Q: What does DFT-PBEsol give for CsCl-type RhAl?
A: The average linear thermal expansion coefficient at 300 K is 8.582 ×10⁻⁶ K⁻¹, the Grüneisen coefficient at a temperature of 300 K is 1.942, the Cp at 300 K is 45.40 J/(mol K) and the entropy at 298.15 K is 50.10 J/(mol K).